Computed values

- TiCrSb [Pnma]: r²SCAN (remark: doubtful) net moment per formula unit 0.00 μB
- tetragonal FeNiZn₂ [P4/mmm]: BLYP net moment 2.25 μB/formula unit
- cubic CrMn₂Pd [Fm-3m]: WC total spin moment 9.99 μB/formula unit
- M'-LuO₄Ta [P2/c]: r²SCAN magnetic moment 0.00 μB/formula unit